Computed values

[SevenNet-0 (machine-learned potential)] PtNiGe2Si2 (R-3m, no. 166): bulk elastic modulus = 127 GPa
[r2SCAN meta-GGA] Ni2Pt6Ga (P42/mnm): heat of formation = -0.27 eV/atom
[r2SCAN meta-GGA] ordered Pd2Sb0.5As0.5 (Cmc2_1, no. 36): absorptive part of the interband relative permittivity at 0.5 eV = 66, absorptive part of the interband relative permittivity at 0.75 eV = 51, absorptive part of the interband relative permittivity at 1 eV = 50, absorptive part of the interband relative permittivity at 1.25 eV = 39, absorptive part of the interband relative permittivity at 1.5 eV = 30, absorptive part of the interband relative permittivity at 2 eV = 19
[r2SCAN with HSE06 band edges] MgSnO3 (R3c, no. 161), O self-interstitial (O_i), in the growth environment that most promotes this defect: formation energy with the Fermi level at midgap = 3.48 eV
[r2SCAN meta-GGA] α-quartz GeO2 (P3_121, no. 152), T = 300 K: phonon frequency at which cumulative κ_lat reaches 50% of the total = 60 1/cm, phonon frequency at which cumulative κ_lat reaches 90% of the total = 181 1/cm
[r2SCAN meta-GGA] Zr2TiIn2 (C2/m, no. 12): Zr 4d partial density of states at the Fermi level per eV per Zr atom = 0.61, Ti 3d partial density of states at the Fermi level per eV per Ti atom = 0.61, In 5s partial density of states at the Fermi level per eV per In atom = 0.015, In 5p partial density of states at the Fermi level per eV per In atom = 0.16
[r2SCAN+rVV10] Ca2LaInTe4 (P2/m, no. 10): Ca 3d partial density of states at the Fermi level per eV per Ca atom = 0.022, La 5d partial density of states at the Fermi level per eV per La atom = 0.079, La 4f partial density of states at the Fermi level per eV per La atom = 0.003, In 5s partial density of states at the Fermi level per eV per In atom = 0.064, In 5p partial density of states at the Fermi level per eV per In atom = 0.001, Te 5s partial density of states at the Fermi level per eV per Te atom = 0.001
[r2SCAN meta-GGA] VPd9Sb2 (P4/mmm, no. 123): number of 3d electrons per vanadium atom in filled states = 3.6, occupied V 3d band centre relative to E_F = -1.87 eV, number of 4d electrons per palladium atom in filled states = 9.3, occupied Pd 4d band centre relative to E_F = -3.10 eV, number of 5s electrons per antimony atom in filled states = 1.6, occupied Sb 5s band centre relative to E_F = -10.07 eV
[r2SCAN meta-GGA] Sc5Ir4Al (P4/mmm, no. 123): NN Sc–Ir separation = 2.76 Å, NN Sc–Al separation = 2.90 Å
[r2SCAN shifted to the HSE06 gap + SOC] Ac3O4At (P4/mmm, no. 123): refractive index n (λ → ∞) = 2.10, high-frequency dielectric constant = 4.41, index of refraction n for 589 nm light = 2.18, birefringence in the long-wavelength limit = 0.079, birefringence at a wavelength of 589 nm = 0.107, Abbe number (ν_d) = 19
[HSE06 hybrid DFT] rock-salt YN (Fm-3m, no. 225): high-frequency dielectric constant = 7.99, refr. index = 2.83, linear birefringence = 0.000, sub-gap reflectivity R = 0.228, electronic polarizability α_e = 4.90 Å³ per formula unit
[r2SCAN meta-GGA] Cs2TlGaTe4 (I-42m, no. 121): density = 5.47 g/cc, cohesive energy = 2.70 eV/atom
[r2SCAN + SOC] TlSe-type InGaSe2 (I4/mcm) (remark: The undoped crystal's own electrons and holes change the coefficient by 10 μV/K or more up to 10²⁰ per cm³ at 300 K, up to 10²⁰ at 600 K and up to 10²⁰ at 900 K, and the second set's often at heavier doping and lower temperature too. Those values hang on the overlap, and on giving electrons and holes the same relaxation time. r2SCAN can close a real gap. HSE06 gives these bands a gap of 0.10 eV): σ_a/τ (undoped, 300 K) = 4.0 ×10¹⁸ per Ω m s, σ_a/τ (undoped, 600 K) = 6.6 ×10¹⁸ per Ω m s, σ_a/τ (undoped, 900 K) = 9.4 ×10¹⁸ per Ω m s, intrinsic σ/τ along c at 300 K = 3.3 ×10¹⁸ per Ω m s, intrinsic σ/τ along c at 600 K = 6.3 ×10¹⁸ per Ω m s, intrinsic σ/τ along c at 900 K = 10 ×10¹⁸ per Ω m s
[r2SCAN+rVV10] PdTeSe (P3m1, no. 156): absorption cross section per particle volume (C_abs/V) for a small sphere immersed in water, 400 to 700 nm = 13 μm²/μm³, absorption cross section per particle volume (C_abs/V) for a small sphere immersed in water, 700 to 1350 nm = 3.1 μm²/μm³
[r2SCAN meta-GGA] ordered Ba0.5Ca0.5Ag (P4/mmm, no. 123): rigidity modulus = 13.9 GPa, Young's modulus = 36.2 GPa, Poisson's ratio = 0.30, density = 5.57 g/cc, bulk modulus (K) = 30.8 GPa, A_U = 0.45
[r2SCAN meta-GGA] Ni2In-type MnNiGa: number of 4p electrons per gallium atom in filled states = 2.7, occupied Ga 4p band centre relative to E_F = -3.58 eV
[r2SCAN+U+rVV10 shifted to the HSE06 gap] C14H26CoO20S2 (P-1): refractive index for 589 nm light polarised at an angle of 24° to the b-axis = 1.53, 589 nm refractive index along an indicatrix axis inclined at 11° to a = 1.77, refractive index at 14° from [001] at a wavelength of 589 nm = 1.84
[r2SCAN meta-GGA] Pt2In3 (P-3m1, no. 164): absorptive part of the interband relative permittivity at 0.5 eV = 23, absorptive part of the interband relative permittivity at 0.75 eV = 17, absorptive part of the interband relative permittivity at 1 eV = 12, absorptive part of the interband relative permittivity at 1.25 eV = 14, absorptive part of the interband relative permittivity at 1.5 eV = 17, absorptive part of the interband relative permittivity at 2 eV = 27
[GGA-PBEsol] C40 TiSi2: area-weighted mean surface energy from the Wulff construction = 1.93 J m⁻², Wulff area fraction of the main facet family = 56 %, equilibrium crystal shape (ECS) flatness = 1, elongation of the equilibrium crystal shape = 1.07, sphericity of the Wulff shape = 0.96, E_f of a 5 nm nanoparticle = -0.443 eV/atom
[r2SCAN meta-GGA] MgPdGa6 (C2/m): absorptive part of the interband relative permittivity at 0.5 eV = 120, absorptive part of the interband relative permittivity at 0.75 eV = 90, absorptive part of the interband relative permittivity at 1 eV = 72, absorptive part of the interband relative permittivity at 1.25 eV = 55, absorptive part of the interband relative permittivity at 1.5 eV = 45, absorptive part of the interband relative permittivity at 2 eV = 29
[r2SCAN meta-GGA] Ir2CrSi (I4/mmm): maximum sphere-projected spin moment = 2.55 μ_B
[r2SCAN+rVV10 with HSE06 band edges] AgInSeS (Cc, no. 9), substitutional F on the Se site (F_Se): (+1/0) donor level above the valence band = 1.21 eV, donor ionization energy (+1/0) = 0.01 eV
[r2SCAN+rVV10] ZnAs(010) [Pbca] grown on Gd3BiO3(100) [C2/m]: interfacial work of separation = 0.92 J m⁻², minimum distance across the interface d_min = 1.99 Å, dipole potential step across the interface = 1.33 eV
[r2SCAN meta-GGA] La2MgIr4Ge3 (P-4m2, no. 115): position of the reflectivity dip = 620 nm, dip reflectance = 45 %